{"formula": "ScRh2Zn", "sg": "P4/mmm, tetragonal", "xc": "r²SCAN", "unit cell volume (4 atoms) [Å³]": 59.32, "volume per atom [Å³]": 14.83}